Computed values

Calculations on monoclinic IrSnS (P21/c) with DFT-PBEsol yield a calculated direct gap Eg,dir of 0.898 eV.